Computed values

With r2SCAN meta-GGA, we obtain for half-Heusler AlLiSi a maximum Pockels coefficient r$_{max}$ of 1.39 pm/V, a maximum electro-optic figure of merit n³r of 67.2 pm/V, a largest electro-optic n³r normalised to the permittivity along the field of 4.04 pm/V and an index of refraction (n) of 3.639. With r2SCAN meta-GGA, we obtain for Zr3Ni4Bi4 (I-42m) a maximum Pockels coefficient r$_{max}$ of 2.25 pm/V, a maximum electro-optic figure of merit n³r of 206 pm/V and a largest electro-optic n³r normalised to the permittivity along the field of 8.41 pm/V. With r2SCAN and r2SCAN+rVV10, we obtain for YAsS$_{3}$ (Ama2, #40) a maximum Pockels coefficient r$_{max}$ of 9.90 pm/V, a maximum electro-optic figure of merit n³r of 142 pm/V and a largest electro-optic n³r normalised to the permittivity along the field of 15.1 pm/V. Calculations on Tl$_{4}$SiS$_{4}$ (Cc, #9) with r2SCAN and r2SCAN+rVV10 yield a maximum Pockels coefficient r$_{max}$ of 14.0 pm/V, a maximum electro-optic figure of merit n³r of 275 pm/V and a largest electro-optic n³r normalised to the permittivity along the field of 8.44 pm/V. Calculations on BeCd$_{3}$Te$_{4}$ (I-42m, #121) with r2SCAN and r2SCAN+rVV10 yield a maximum Pockels coefficient r$_{max}$ of 4.71 pm/V, a maximum electro-optic figure of merit n³r of 95.5 pm/V and a largest electro-optic n³r normalised to the permittivity along the field of 9.27 pm/V. With r2SCAN meta-GGA, we obtain for GaInCa$_{2}$O$_{5}$ (Cmc2$_{1}$, #36) a maximum Pockels coefficient r$_{max}$ of 1.90 pm/V, a maximum electro-optic figure of merit n³r of 13.4 pm/V and a largest electro-optic n³r normalised to the permittivity along the field of 1.18 pm/V. Calculations on SiO$_{2}$ (C222, #21) with r2SCAN meta-GGA yield a maximum Pockels coefficient r$_{max}$ of 0.05 pm/V, a maximum electro-optic figure of merit n³r of 0.13 pm/V and a largest electro-optic n³r normalised to the permittivity along the field of 0.04 pm/V. Calculations on RuSbAs (Pmn21) with r2SCAN meta-GGA yield a maximum Pockels coefficient r$_{max}$ of 2.16 pm/V, a maximum electro-optic figure of merit n³r of 235 pm/V and a largest electro-optic n³r normalised to the permittivity along the field of 6.93 pm/V.